formula, space group, case, theory, result
C₆H₇BrO₃, "P1, triclinic", -, r²SCAN, ⟨ε_∞⟩ 2.519; directionally averaged long-wavelength refractive index 1.587
RbAgGaF₅, "Pmmm, orthorhombic", -, HSE06, computed E_g 5.13 eV
grattarolaite (Fe₃O₃(PO₄)), -, transition: Néel, HSE06 fit to orders, "mean-field Néel temperature T_N from HSE06 energy mapping 482 K; θ_CW (HSE06, fit to magnetic configurations) -812 K; spin-wave bandwidth (HSE06, total-energy mapping) 62 meV; spin-wave velocity (HSE06, total-energy mapping) 21.5 km s⁻¹"
NaSrWReO₈, "I-4, tetragonal", -, r²SCAN, ρ 5.89 g/cm^3; energy relative to competing phases 22 meV/atom; E_coh per atom 5.84 eV/atom
BaCa₅Te₆, "C2/m, monoclinic", -, r2SCAN+rVV10, shear modulus 24.8 GPa; Young's modulus 61.6 GPa; Poisson's ratio (μ) 0.24; ρ 4.51 g/cm^3; bulk modulus 39.6 GPa; universal anisotropy index A^U 0.73
Ce₆C₂NCl₃, "C2/m, monoclinic", -, r²SCAN, net spin moment 0.00 μ_B/atom
G-phase Nb₆Fe₁₆Si₇, -, -, r²SCAN, principal EFG component V_zz at the Nb site 2.52 ×10²¹ V/m²; asymmetry parameter of the electric field gradient at Nb 0.00; absolute value of the nuclear quadrupole coupling constant of niobium 19.5 MHz; frequency of the uppermost Nb NQR line 3.25 MHz
ScAl₂CON, "R-3m, rhombohedral", -, r²SCAN, square root of the per-axis mean-square displacement (MSD) of Sc at 0 K 0.042 Å; square root of the per-axis mean-square displacement (MSD) of Al at 0 K 0.043 Å; square root of the per-axis mean-square displacement (MSD) of C at 0 K 0.052 Å; square root of the per-axis mean-square displacement (MSD) of O at 0 K 0.051 Å; square root of the per-axis mean-square displacement (MSD) of N at 0 K 0.049 Å